VInAsF6 (P3); DFT-PBEsol (remark: another spin order may be lower); total spin moment: 3.00 μB per formula unit
Na5Li2P5O16 (Cc); r²SCAN+rVV10; magnetic moment per formula unit: 0.00 μB